crystal; space group; system; functional; remark; result
HfTi2Sn; Cmcm; -; DFT-r2SCAN; -; "PDOS(E_F) of hafnium 5d orbitals per eV per atom of Hf 0.19; PDOS(E_F) of titanium 3d orbitals per eV per atom of Ti 0.56; PDOS(E_F) of tin 5s orbitals per eV per atom of Sn 0.003; PDOS(E_F) of tin 5p orbitals per eV per atom of Sn 0.044"
wurtzite magnesium selenide; #186; -; RPA@r²SCAN; -; E − E(NiAs-type) -6.83 meV per atom
AlSc2; #139; -; DFT-r2SCAN; -; cell volume per atom 21.2 Å^3/atom
GaAgBa4; #123; -; r²SCAN+rVV10; -; calculated VBM–CBM gap 0.00 eV
C7H7CaNO6; #15; -; r²SCAN+rVV10 shifted to the HSE06 gap; -; "direct optical absorption onset E_onset at 1 μm⁻¹ 5.16 eV; calculated absorption onset relative to the band gap 0.12 eV; direct optical absorption onset E_onset at 10 μm⁻¹ 5.34 eV; direct absorption coefficient at 589 nm 0.00 per μm; maximum theoretical PV efficiency for a 0.5-micrometer-thick absorber (direct absorption only) 0.0 %"
silver tellurite; #14; -; DFT-r2SCAN; -; "energy of the self-trapped electron level below the conduction band edge 1.14 eV; self-trapping energy of the electron polaron 0.23 eV; electron self-trapping energy at a metal or metalloid site 0.23 eV"
Zn4CaSi3; #123; -; DFT-r2SCAN; -; average imaginary part of the interband relative permittivity (800–2500 nm) 17
rhombohedral TaBiBa2O6; -; [1-100], [0001] shear strain component = +2.4%; DFT-HSE06; -; effective mass of electrons 0.48 m_0
AgGa5Se4S4; P-42m; holes; r²SCAN + spin-orbit coupling; The undoped crystal's own electrons and holes change the coefficient by 10 μV/K or more up to 10¹⁸ per cm³ at 900 K, and the second set's often at heavier doping and lower temperature too. Those values hang on the gap, and on giving electrons and holes the same relaxation time. r2SCAN usually makes a gap too narrow. HSE06 gives these bands a gap of 1.49 eV; "S (900 K, doping 1e+18 cm⁻³) 507 μV/K; S (900 K, doping 1e+19 cm⁻³) 522 μV/K; S (900 K, doping 1e+20 cm⁻³) 326 μV/K; S (900 K, doping 1e+21 cm⁻³) 133 μV/K"
C10H3Br2Cl2IN2; #1; -; r²SCAN+rVV10; -; "C 2p electron count per atom (filled states) 2.6; carbon 2p band centre (filled states only, valence band top at zero) -5.33 eV; H 1s electron count per atom (filled states) 0.7; hydrogen 1s band centre (filled states only, valence band top at zero) -6.06 eV; N 2p electron count per atom (filled states) 3.5; nitrogen 2p band centre (filled states only, valence band top at zero) -3.69 eV"
C3H7NO2; P212121; -; r²SCAN+rVV10 shifted to the HSE06 gap; -; "refractive index n_a at 589 nm 1.52; RI at 589 nm (along b) 1.64; refractive index along the c axis at 589 nm 1.55"
Cmcm TlI(001) on Fm-3m LaP(100); -; -; r²SCAN+rVV10 with HSE06 band edges; -; valence band discontinuity ΔE_v (positive if higher in the film) -1.15 eV
Sc8Sb7Te; #225; -; r²SCAN+rVV10; -; enthalpy of formation -1.17 eV atom⁻¹
Y6Li2N7; #166; -; DFT-r2SCAN; -; bulk modulus 147 GPa
h-RuZrAs; -; neutral missing As atom, Wyckoff position 1a at (0, 0, 0), As-rich limit; DFT-r2SCAN; -; "formation energy before geometry optimization 2.87 eV; change in net magnetic moment 0.0 Bohr magnetons"
GaIn2BP4; #121; -; MS1; -; calculated lowest direct bandgap 1.207 eV
BiY2; #139; -; r²SCAN+rVV10; -; cell volume per atom 29.3 Å^3/atom
wurtzite ZnO; P63mc; self-trapped electron; DFT-r2SCAN; no self-trapped carrier was found; self-trapping energy 0.00 eV
Ti2LaCa2O7; #139; -; r²SCAN+U; -; "zz component of the Ca electric-field-gradient tensor in its principal axis system -4.20 ×10²¹ V/m²; η_Q(Ca) 0.00; Ca quadrupolar coupling constant C_Q (absolute value) 4.14 MHz; position of the highest-frequency peak in the calcium NQR spectrum 0.887 MHz; zz component of the La electric-field-gradient tensor in its principal axis system 1.44 ×10²¹ V/m²; η_Q(La) 0.64"
PtMoHf2; #123; neutral missing Pt atom, calculated in a cell of 32 atoms; vdW-DF2; -; near-Fermi-level density of states (DOS, window half-width ≈ 0.4 eV) 0.695 states/eV per atom
Ba2Co2Ge2N; P-1; -; DFT-r2SCAN; -; magnetic moment per atom 0.00 μB per atom
PtCoMn2N; #123; -; DFT-r2SCAN; -; "PDOS(E_F) of manganese 3d orbitals per eV per atom of Mn 0.25; PDOS(E_F) of cobalt 3d orbitals per eV per atom of Co 0.79; PDOS(E_F) of platinum 5d orbitals per eV per atom of Pt 0.16; PDOS(E_F) of nitrogen 2p orbitals per eV per atom of N 0.10"
YRh2Sn; P4/mmm; -; DFT-r2SCAN; -; "PDOS(E_F) of yttrium 4d orbitals per eV per atom of Y 0.28; PDOS(E_F) of rhodium 4d orbitals per eV per atom of Rh 0.56; PDOS(E_F) of tin 5s orbitals per eV per atom of Sn 0.095; PDOS(E_F) of tin 5p orbitals per eV per atom of Sn 0.41"
Y4Zn3Ga; R-3m; -; DFT-r2SCAN; metallic, and in good metals electrons carry most of the heat; "Pugh's ratio B/G 1.61; P-wave velocity V_P 4.64 km/s; transverse wave speed c_T 2.70 km/s; Debye velocity 3.00 km/s; Debye temperature 315 K; theoretical minimum κ_L 0.70 W/mK"